HSE06 predicts that Ag3Cr2O8 [Cmce] has a calculated band gap in one spin channel of 2.78 eV.

r2SCAN+rVV10 predicts that Pna2₁ CdP₂(010) covered by P6₃/mmc Zr(101̄0), lattice match 2 has a d_min (film–substrate) of 2.61 angstrom and an interfacial dipole of 0.651 eV.

r2SCAN+rVV10 shifted to the HSE06 gap gives Cl₆MgRbTl [P312, trigonal] a no(589 nm) of 1.80 and a refractive index n in the crystallographic c direction at λ = 589 nm of 1.75.

r²SCAN predicts that Ba2Pt4ZnSn3 [P-4m2] has a bare plasma frequency ωpl of 3.97 eV, an rms Fermi velocity ⟨v_F²⟩^(1/2) of 5.18 ×10⁵ m/s, an interconnect figure of merit ρλ of 17.2 ×10⁻¹⁶ Ω m², a min. plasma freq. of 2.91 eV, a maximum plasma energy ħω_p of 4.41 eV and a resistivity–mean free path product along the best axis of 13.9 ×10⁻¹⁶ Ω m².

r2SCAN+rVV10 gives C₁₀H₈F₃LiN₄O [P1̄, triclinic] a stiffness matrix element C45 of 0.7 GPa, a stiffness matrix element C46 of -2.2 GPa and a stiffness matrix element C56 of 0.0 GPa.

r²SCAN predicts that Ga₂O₇Si₂ [C2/m, monoclinic] (remark: elastically unstable) has a theoretical density of 4.47 g/cc.

r²SCAN predicts that the 151Eu Mössbauer spectrum of EuMgPb [Pnma] has an isomer shift at Eu nuclei (EuF₃ standard) of -10.3 mm/s, a Eu Mössbauer quadrupole coupling constant e²qQ of 5.72 mm/s, an EFG Vzz (Eu) of 4.55 ×10²¹ V/m² and a europium electric field gradient (EFG) asymmetry parameter of 0.38.

r2SCAN with HSE06 band edges gives Mg on In's site in CuInSiS4 [I-4] (in the growth that favours it most) (remark: further charges may be stable) an energy of defect formation with the Fermi level at the gap centre of 0.25 eV.

r2SCAN + spin-orbit coupling predicts that C₉H₁₃ClO₄ [P2₁, monoclinic] has a VB spin splitting of 0.00 meV and a conduction-band spin splitting of 0.00 meV.

r2SCAN+rVV10 predicts that LaRuSi [P4/nmm, tetragonal] has a bulk modulus B of 77 GPa.

r²SCAN predicts that NdRhSi₃ [I4mm, tetragonal] has a Nd 5d PDOS at EF (states/eV/Nd atom) of 0.34, a Rh 4d PDOS at EF (states/eV/Rh atom) of 0.30 and a Si 3p PDOS at EF (states/eV/Si atom) of 0.23.

r2SCAN with HSE06 band edges gives a Nb/3C-SiC(110) Schottky contact (remark: this method failed its lab check) a Schottky barrier to the conduction band of 0.47 eV and a Schottky barrier to the valence band of 1.75 eV.

r2SCAN+U predicts that Ba₂FeInO₅ [Cmc2₁, orthorhombic] (300 K) has a single-grain lattice thermal conductivity κl (a axis, 100 nm grain) of 3.0 W/(m K), a κL ∥ b (within one 100 nm grain) of 1.1 W/(m K) and an intragrain lattice thermal conductivity along c for a grain size of 100 nm of 1.4 W/(m K).

r2SCAN + spin-orbit coupling predicts that CoGa₄Ni₂Sc [R3̄m, rhombohedral] has a cobalt orbital moment m_orb for S ∥ c of 0.045 Bohr magnetons, a nickel orbital moment m_orb for S ∥ c of 0.006 Bohr magnetons, a Co orbital magnetic moment (spin quantization axis along a) of 0.050 Bohr magnetons and a Ni orbital magnetic moment (spin quantization axis along a) of 0.009 Bohr magnetons.

r²SCAN predicts that ScZnZr₆ [Amm2, orthorhombic] has a color coordinate L* of 81, a CIELAB a* (+ red, − green) of 1, a yellowness (b*) of 1 and a chroma in the CIE L*a*b* colour space of 2.

r²SCAN gives Rh4PtIn5 [P4/mmm] a Rh 4d PDOS at EF (states/eV/Rh atom) of 0.48, a Pt 5d PDOS at EF (states/eV/Pt atom) of 0.33, an In 5s PDOS at EF (states/eV/In atom) of 0.029 and an In 5p PDOS at EF (states/eV/In atom) of 0.18.

r2SCAN with HSE06 band edges predicts that a substitutional Cl impurity at the O site (Cl(O)) in ordered Mg₀.₇₅Zn₀.₂₅O [Cm, monoclinic] (2a (0.3, 0, 0.3), allowed μi giving the lowest defect ΔHf) (remark: further charges may be stable) has an energy of defect formation with the Fermi level at the gap centre of 0.22 eV.

r²SCAN predicts that Al₂HfPt [Cmcm, orthorhombic] has a R(450 nm) of 53 %, a R(550 nm) of 54 %, a R(633 nm) of 56 % and a R(650 nm) of 56 %.

r²SCAN predicts that CaGe₂Y₂ [P4/mbm, tetragonal] has a color coordinate L* of 73, a CIELAB a* (+ red, − green) of 3, a yellowness (b*) of 0.00 and a chroma in the CIE L*a*b* colour space of 3.

G0W0@r2SCAN predicts that shandite-type In₂Rh₃S₂ has an excited-electron lifetime at 2 eV from one-shot GW of 5.2 fs, a G0W0 electron inelastic mean free path at 2 eV of 2.3 nm, a G0W0 electron inelastic mean free path at 5 eV of 1.29 nm, a G0W0 quasiparticle lifetime of holes 2 eV below the Fermi level of 3.1 fs and a hot-hole inelastic mean free path λh at 2 eV from one-shot GW of 0.7 nm.

r2SCAN+rVV10 gives Ag₂BaTe₂ [P1̄, triclinic] a Te 5p electron count per atom (filled states) of 5.1 and a VBM-referenced center of mass of the occupied Te 5p partial DOS of -2.43 eV.

r²SCAN gives Mg5PdCu4 [P4/mmm] a calculated band gap Eg of 0.00 eV.

r²SCAN predicts that B₂CrInO₆ [R3̄, rhombohedral] has an atomic volume of 9.5 Å3/atom.

PBEsol predicts that LaMg₄Zn₃ [P4/mmm, tetragonal] has a lowest optical phonon frequency at Γ (imaginary shown as negative) of 70.21 cm^-1.

r²SCAN predicts that AlSiTa [Fdd2, orthorhombic] has an RMS Fermi velocity vF,rms of 6.26 10⁵ m/s, a plasma frequency ωp along a of 4.36 eV, a plasma frequency for light polarized along b of 4.37 eV and a plasma energy along the c direction of 4.50 eV.

r²SCAN gives Zr3Mn2Pd [P4/mmm] a Zr 4d electron count per atom (filled states) of 3.2, a mean energy of the filled zirconium 4d states measured from the Fermi level of -1.94 eV, a Mn 3d electron count per atom (filled states) of 5.6, a mean energy of the filled manganese 3d states measured from the Fermi level of -2.77 eV, a Pd 4d electron count per atom (filled states) of 9.2 and a mean energy of the filled palladium 4d states measured from the Fermi level of -3.70 eV.

DD-PBE0 predicts that ordered Mg₀.₅Zn₀.₂₅Hg₀.₂₅Se [Cm, monoclinic] (+2% uniaxial deformation along [100], cell otherwise fixed) has a calculated direct band gap of 1.818 eV.

r2SCAN + spin-orbit coupling gives chalcopyrite In₀.₅Ga₀.₅P an undoped Seebeck coefficient at 900 K of -472 μV/K.

r²SCAN gives the (0001) surface of Ta2N [P-31m] (ending in half a plane of N over 3 Ta) a surface energy σ of 2.82 J m⁻².

r²SCAN gives AgCaGe₂Zn [I4̄m2, tetragonal] a dNN(Ge–Ge) of 2.44 angstrom, an Ag–Ge nearest-neighbor distance of 2.61 angstrom, a Zn–Ge nearest-neighbor distance of 2.61 angstrom and a Ca–Ge nearest-neighbor distance of 3.25 angstrom.

r²SCAN gives C₂N₂OSc₆ [C2/m, monoclinic] a bulk modulus B of 154 GPa.

r2SCAN + spin-orbit coupling gives conduction electrons in F₈GeSr₂ [C2/m, monoclinic] a thermopower at 900 K for a doping level of 1e+18 cm⁻³ of -590 μV/K, a thermopower at 900 K for a doping level of 1e+19 cm⁻³ of -392 μV/K, a thermopower at 900 K for a doping level of 1e+20 cm⁻³ of -203 μV/K and a thermopower at 900 K for a doping level of 1e+21 cm⁻³ of -65 μV/K.